Q: What does DFT (r2SCAN) give for Li2BC9 [Amm2]?
A: The room-temperature resistivity is 6.7 μΩ-cm.

Q: What does DFT (r2SCAN) give for LaAu2Ge2 [I4/mmm]?
A: The E_coh is 4.35 eV/atom.

Task: estimate the DFT (r2SCAN) result for Zr4N5 [C2/m].
Answer: electron–phonon mass-enhancement parameter λ 0.67, percentage of the electron-phonon coupling constant λ from the three lowest branches 18 %, T_c 8.0 K, anisotropic superconducting transition temperature 9.4 K, T_c^McMillan 9.1 K and critical temperature T_c estimated with the Allen–Dynes equation 9.4 K

Q: What does DFT (r2SCAN) give for Cd4Al6O12S [I-43m] (remark: signs depend on the cell's orientation)?
A: The electro-optic tensor element r41 is 1.87 pm/V.

Q: What does r2SCAN+rVV10 give for the orthorhombic perovskite-structured SrHfO₃(001)–Sb(0001) interface (remark: this method failed a lab check: a work of adhesion's change between two substrates)?
A: The work of separation (WoS) is 0.46 J/m2 and the metal–substrate work of adhesion W_a (not exceeding 2σ_metal) is 0.46 J/m2.

Task: estimate the r2SCAN+rVV10 with HSE06 band edges result for the hexagonal GaN(112̄0)/rhombohedral CdCN₂(011̄2) interface.
Answer: valence band discontinuity ΔE_v (positive if higher in GaN) -0.248 eV and conduction band discontinuity ΔE_c (positive if higher in GaN) -0.646 eV

Task: estimate the DFT (r2SCAN) result for tetragonal GaWTi₂ [P4/mmm].
Answer: average Bader volume per Ti atom 10.6 Å³, average Bader volume per W atom 22.3 Å³ and average Bader volume per Ga atom 19.7 Å³

Q: What does hybrid DFT (HSE06) give for hexagonal Fe₆BSi₂ [P6̄2m] (biaxially strained by +1.5% in the (0001) plane)?
A: The N(E) within ~0.2 eV of E_F is 0.312 states/eV per atom, the spin polarization near the Fermi level is -40.92 %, the largest atomic spin magnetic moment is 2.755 μ_B, the strain-induced change in total energy is 5.289 meV atom⁻¹ and the mean in-plane stress (negative in compression) is 4.882 GPa.

Q: What does DFT (r2SCAN) give for ErCr6Ge6 [Amm2] (remark: metallic, and in good metals electrons carry most of the heat)?
A: The ratio of bulk modulus to shear modulus is 1.05, the v_l is 5.14 km/s, the transverse wave speed c_T is 3.33 km/s, the average sound velocity is 3.66 km/s, the characteristic Debye temperature Θ is 435 K and the amorphous limit of the lattice thermal conductivity is 1.1 W/mK.

Task: estimate the r2SCAN+rVV10 result for body-centered cubic Li(100)/tetragonal Mn₂Au(110).
Answer: work of interfacial separation 1.72 J/m2, shortest interatomic distance across the interface 2.54 angstrom and ΔΦ (Li relative to Mn₂Au) -1.62 eV

Q: What does DFT (r2SCAN) give for Cu3S2 [Cm]?
A: The avg. Bader charge (Cu) is 0.53 e and the avg. Bader charge (S) is -0.80 e.

Task: estimate the DFT (r2SCAN) result for tetragonal CoMoHf₂ [P4/mmm].
Answer: optical dielectric constant (real part, 633 nm) 2.0 and ε_2 at 633 nm 17

Q: What does r2SCAN+D3(BJ) give for a two-dimensional crystal of monoclinic TaZr₂Se₅Te [Cm] (N = 2 layers)?
A: The cleavage energy is 0.40 J/m2.

Task: estimate the DFT-PBEsol result for trigonal GaIn₂Sc₉N₃ [P3̄m1].
Answer: 589 nm reflectivity 52.96 %, refractive index n (λ = 589 nm) 4.248, optical extinction coefficient at a wavelength of 589 nm 2.929, refractive index n (λ = 193 nm) 1.137 and optical extinction coefficient at a wavelength of 193 nm 2.034

Q: What does HSE06 + SOC give for holes in Li5GaS4 [P21/m]?
A: The Seebeck coefficient at 900 K and a carrier concentration of 1e+18 cm⁻³ is 680 μV/K, the Seebeck coefficient at 900 K and a carrier concentration of 1e+19 cm⁻³ is 482 μV/K, the Seebeck coefficient at 900 K and a carrier concentration of 1e+20 cm⁻³ is 290 μV/K and the Seebeck coefficient at 900 K and a carrier concentration of 1e+21 cm⁻³ is 134 μV/K.

Task: estimate the r2SCAN + SOC result for monoclinic Ag₂SrSiF₈ [P2/m].
Answer: spin-splitting energy ΔE (VB) 0.00 meV, valence-band spin-splitting coefficient α 0.00 eV Å, spin splitting of the conduction band 0.00 meV and CB spin-splitting coefficient α 0.00 eV Å

Task: estimate the DFT (r2SCAN) result for tetragonal Al₂InTi₉ [P4/mmm].
Answer: stiffness coefficient c11 144 GPa, stiffness coefficient c12 72.8 GPa, stiffness coefficient c13 83.1 GPa, stiffness coefficient c33 152 GPa, stiffness coefficient c44 94.4 GPa and stiffness coefficient c66 95.5 GPa

Q: What does r2SCAN+rVV10 give for orthorhombic CuSiO₃ [Pmma]?
A: The total magnetic moment per atom is 0.00 μ_B/atom.

Task: estimate the r2SCAN + SOC result for tetragonal Ga₃CuP₂Se₂ [P4̄m2] (remark: The undoped crystal's own electrons and holes change the coefficient by 10 μV/K or more up to 10¹⁹ per cm³ at 900 K, and the second set's often at heavier doping and lower temperature too. Those values hang on the gap, and on giving electrons and holes the same relaxation time. r2SCAN usually makes a gap too narrow. HSE06 gives these bands a gap of 1.53 eV).
Answer: Seebeck coefficient at zero doping and T = 600 K -515 μV/K and Seebeck coefficient at zero doping and T = 900 K -369 μV/K

Task: estimate the DFT (r2SCAN) result for Na3MnV2Se6 [C2/m].
Answer: magnetic polarization J 0.37 T and spin polarisation P(E_F) 100 %

Task: estimate the BLYP result for a film, in (100) orientation, of NiS₂ (~9 Å thick, outermost S replaced by Te).
Answer: N(E) within ~0.2 eV of E_F 0.667 states/eV per atom

Task: estimate the r2SCAN+rVV10 result for Pna21 CdP2(100) on Fm-3m SrTe(100).
Answer: work of interfacial separation 0.48 J/m2, shortest interatomic distance across the interface 2.99 angstrom and interface dipole 0.72 eV

Task: estimate the hybrid DFT (HSE06) result for a substitutional Sr impurity at the Ag site in tetragonal MgAg₂SiTe₄ [I4̄2m].
Answer: (+1/0) CTL above the VBM 1.40 eV and (+1/0) CTL below the CBM 0.03 eV

Task: estimate the DFT-PBEsol result for B1 SiC.
Answer: N(E) within ~0.2 eV of E_F 0.150 states/eV per atom, average band velocity magnitude at E_F 4.826 10⁵ m/s and energy difference ΔE with respect to the R3m phase 657.3 meV atom⁻¹

Task: estimate the DFT (r2SCAN) result for orthorhombic SnCaO₃ (for T = 600 K).
Answer: third- to second-order force ratio F_3/F_2 in percent at classical thermal displacements 21, percent of heat-carrying phonon scattering due to four-phonon processes 20 and tunnelling contribution as a percentage of thermal conductivity 21

Q: What does HISS give for orthorhombic InPd₄Ni [Cmmm] (at a pressure of 3 GPa) (remark: doubtful: it relaxed to a cell whose proportions differ from the given one's by over 8%)?
A: The cell volume per atom is 15.0 Å^3/atom.

Q: What does DFT (r2SCAN) give for LaMn2Ni3 [P6/mmm]?
A: The cell volume per atom is 15.6 Å^3/atom.

Q: What does DFT (r2SCAN) give for CrRu2Ga [Fm-3m]?
A: The average band velocity magnitude at E_F is 1.909 10⁵ m/s.

Task: estimate the r2SCAN+rVV10 result for hexagonal AgSrAs [P6₃/mmc].
Answer: bulk modulus B 58 GPa

Q: What does DFT (r2SCAN) give for tetragonal Cu₆PdRh [P4/mmm]?
A: The absorptive part of the interband relative permittivity at 3 eV is 12 and the absorptive part of the interband relative permittivity at 5 eV is 6.1.

Task: estimate the r2SCAN + SOC result for monoclinic V₂TiLi₂S₆ [C2/m].
Answer: magnetocrystalline anisotropy K 0.039 MJ/m³, E_MAE 0.023 meV per magnetic atom, μ₀H_K 0.40 T, magnetic hardness parameter 0.90, theoretical (BH)_max 12 kJ/m³ and spin magnetization μ₀M 0.25 T

Task: estimate the DFT (r2SCAN) result for the (100) surface of Ba4Nb14O23 [Cmmm] (ending in Ba2Nb3O8 over Nb8O7).
Answer: azimuthally averaged tensile surface stress 2.3 N/m